First-principles data

DFT (PBEsol) gives Ti2CrWMn2 (space group P4mm) (1 + 1 superlattice) an enthalpy of formation of -0.16 eV per atom.

r2SCAN meta-GGA gives hexagonal Ba4CaAl5Sn intermetallic (space group P-6m2) an enthalpy of formation of -0.44 eV per atom.

r2SCAN meta-GGA gives hexagonal scandium tantalum nitride ScTaN2 (space group P63/mmc) an enthalpy of formation of -1.87 eV per atom.

r2SCAN+rVV10 predicts that monoclinic In2Te2S (space group C2/m) has a hole effective mass along b of 0.31 m0, a hole mass 7° off the a-axis of 1.9 m0 and a hole effective mass at 7° from the c* axis of 9.2 m0.